Computed values

[OFR2] cubic CoInSb in F-43m: cell volume V = 229.0 Å³, number of formula units Z = 4
[SevenNet-l3i5+D3(BJ) (machine-learned potential)] orthorhombic AlHf2O5RbS in Pmmm: cell volume = 162.7 Å³, number of formula units Z = 1